r2SCAN run on Sc3Ru2Ga (space group P4/mmm), 99Ru Mössbauer spectrum finished: ruthenium isomer shift referenced to metallic ruthenium = -0.10 mm/s, Ru quadrupole coupling constant = 0.15 mm/s, main component Vzz of the EFG tensor at Ru = 1.89 ×10²¹ V/m², Ru quadrupolar asymmetry parameter ηQ = 0.00
r2SCAN run on orthorhombic ordered Mg0.25Cd0.75Te (space group Pmm2, no. 25) finished: mean atomic volume = 34.9 Å^3/atom
r2SCAN run on rhombohedral Bi3AsSe3 (space group R3m, no. 160) finished: formation energy per atom = -0.29 eV per atom
r2SCAN+rVV10 shifted to the HSE06 gap run on monoclinic K2CeScTe4 (space group P2/m, no. 10) finished: calculated optical absorption onset relative to Eg = 1.11 eV, direct absorption edge (α = 10 μm⁻¹) = 3.23 eV, absorption coefficient at 589 nm from direct transitions = 0.71 per μm, ideal solar cell efficiency for a 0.5 μm thick absorber with direct absorption only = 10.7 %
HSE06 with spin–orbit coupling run on monoclinic In2Se5 (space group Cc, no. 9), hole transport finished: Seebeck coefficient (1e+18 cm⁻³ doping, 900 K) = 726 uV/K, Seebeck coefficient (1e+19 cm⁻³ doping, 900 K) = 528 uV/K, Seebeck coefficient (1e+20 cm⁻³ doping, 900 K) = 330 uV/K, Seebeck coefficient (1e+21 cm⁻³ doping, 900 K) = 136 uV/K
r2SCAN+U+rVV10 run on triclinic KCu2MoCl8 (space group P-1, no. 2) finished: main component Vzz of the EFG tensor at K = -1.75 ×10²¹ V/m², K quadrupolar asymmetry parameter ηQ = 0.17, magnitude of the K quadrupole coupling constant = 2.55 MHz, position of the highest-frequency peak in the potassium NQR spectrum = 1.28 MHz, main component Vzz of the EFG tensor at Cu = -7.93 ×10²¹ V/m², Cu quadrupolar asymmetry parameter ηQ = 0.24
PBEsol run on trigonal Cs2NaFeH6 (space group P-3m1, no. 164), (11-20)-oriented surface, slab thickness = 12.3 Å finished: CBM depth below vacuum = 2.20 eV
PBEsol run on trigonal Ba2Rh (space group P-3m1, no. 164) finished: single-crystal elastic constant C13 = 5.02 GPa, single-crystal elastic constant C33 = 13.85 GPa, single-crystal elastic constant C44 = 2.29 GPa, intraband plasma frequency ωp (isotropic average) = 3.094 eV, free-carrier plasma energy in the ab plane = 3.122 eV, c-axis Drude plasma frequency = 3.036 eV
HSE06 run on monoclinic C8H4F3N (space group P2_1/c, no. 14) finished: calculated min. direct gap = 4.77 eV, calculated band gap with SOC = 4.77 eV
r2SCAN+U run on monoclinic CoMn(PO4)2 (space group P2_1/m, no. 11), 600 K finished: cubic-to-harmonic force ratio in percent at classical thermal displacements = 19, four-phonon percentage of the total scattering rate of heat-carrying phonons = 13, tunnelling contribution as a percentage of thermal conductivity = 19
r2SCAN+rVV10 and HSE06 run on orthorhombic ordered CuGe0.75Si0.25O3 (space group Pmm2, no. 25) (remark: signs depend on the cell's orientation) finished: piezoelectric coefficient d15 = -1.0 pC/N, piezoelectric coefficient d24 = 0.5 pC/N, piezoelectric coefficient d31 = 0.0 pC/N, piezoelectric coefficient d32 = -0.2 pC/N, piezoelectric coefficient d33 = 0.0 pC/N
r2SCAN run on monoclinic Ag2CdSiTeS3 (space group Cm, no. 8), (1 1 1)-oriented surface, terminated by S over Si, from the bulk band edges finished: surface ionization energy = 5.42 eV
r2SCAN+D3(BJ) run on monoclinic C4O6 (space group P2_1/c, no. 14), at a pressure of 2 GPa finished: minimum optical phonon frequency ω_min at the Γ point (imaginary modes negative) = -130.1 cm-1
r2SCAN+rVV10 run on monoclinic K3TlTh2S6 (space group C2/m, no. 12) finished: electron effective mass m* = 1.00 m₀
r2SCAN run on orthorhombic YSc4As5 (space group Immm, no. 71) finished: average Bader volume per Y atom = 14.8 Å^3, average Bader volume per Sc atom = 11.3 Å^3, average Bader volume per As atom = 30.8 Å^3
HSE06 run on trigonal LiY6Al3S14 (space group P3, no. 143) finished: calculated bandgap = 3.44 eV
r2SCAN run on tetragonal CaFeRhC2 (space group I-4m2, no. 119) finished: density of states at the Fermi level = 0.28 per eV per atom
r2SCAN with HSE06 band edges run on θ-alumina (space group C2/m, no. 12), point defect Ti_Al, Wyckoff 4i, at 0.34 0 0.18 in direct coordinates finished: ZPL (h⁺ capture at q = 0) = 3.70 eV, reorganisation energy λ for hole capture by a centre of charge 0 = 1.14 eV, ⟨ħω⟩ (h⁺ capture, initial q = 0) = 86 meV, S (Huang–Rhys, lower bound) for h⁺ capture at q = 0 = 13.3, classical barrier height Eb for nonradiative h⁺ capture at q = 0 = 1.43 eV, free-to-bound emission peak (radiative hole capture, initial q = 0) = 2.55 eV
r2SCAN with spin–orbit coupling run on cubic V6CoSn (space group Pm-3, no. 200) finished: orbital moment μL of V for spins parallel to the c axis = -0.005 Bohr magnetons, orbital moment μL of Co for spins parallel to the c axis = 0.052 Bohr magnetons, orbital magnetic moment of vanadium with spins along the b axis = -0.007 Bohr magnetons, orbital magnetic moment of cobalt with spins along the b axis = 0.051 Bohr magnetons
Boltzmann equation in PET-MAD, on a structure that the potential relaxed and DFT didn't run on orthorhombic CsTlCd2As2Se6 (space group Pmn2_1, no. 31), temperature: 300 finished: off-diagonal share of the lattice thermal conductivity at 300 K in an MLIP-based BTE calculation = 28.40 %, 4ph share of the total scattering rate of heat-carrying phonons at 300 K (phonon BTE with an ML potential) = 15.6 %, mean free path above which phonons carry half of the heat at 300 K (Boltzmann transport, machine-learned potential) = 17.4 nm, phonon thermal conductivity along a at 300 K from the BTE with MLIP force constants = 0.42 W/m·K, bb component of the lattice thermal conductivity tensor at 300 K (BTE with MLIP force constants) = 0.36 W/m·K, lattice thermal conductivity along the c axis at 300 K (BTE, MLIP) = 0.48 W/m·K
r2SCAN run on rhombohedral Ba2Pt3SbO12 (space group R-3m, no. 166) finished: average Bader volume per Ba atom = 27.1 Å^3, average Bader volume per Pt atom = 11.8 Å^3, average Bader volume per Sb atom = 9.1 Å^3, average Bader volume per O atom = 12.8 Å^3
r2SCAN run on sillenite-type bismuth silicon oxide (remark: signs depend on the cell's orientation) finished: piezoelectric modulus e14 = 1.37 C/m² [lab value: piezoelectric coefficient e14 = 1 C/m² (cubic, single crystal)]
HSE06 with spin–orbit coupling run on Ag2CdSnTe4 (space group I-42m) finished: intrinsic Seebeck coefficient at 300 K = -456 uV/K, intrinsic Seebeck coefficient at 600 K = -232 uV/K, intrinsic Seebeck coefficient at 900 K = -148 uV/K
r2SCAN run on tetragonal Sc2Mg2Ag3Zn (space group P-4m2, no. 115) finished: average Bader charge of Sc = 1.51 e, average Bader charge of Mg = 1.53 e, average Bader charge of Ag = -1.59 e, average Bader charge of Zn = -1.33 e